Calculated properties

* AgAs2O8Ta (space group P-3m1): HSE06 hybrid DFT theoretical direct gap Eg^dir 4.89 eV, theoretical fundamental gap including spin–orbit effects 4.50 eV, theoretical smallest same-k valence-to-conduction gap with SOC 4.74 eV
* CaLa3Se4 (space group Cmmm): r2SCAN+rVV10 bulk modulus 70 GPa